With r2SCAN+rVV10, we obtain for In₁₁Si₂₁Te₆₈ glass (at.%) (remark: a learned potential made the glass) an electronic dielectric constant of 9.78 and a static dielectric constant of 15.9.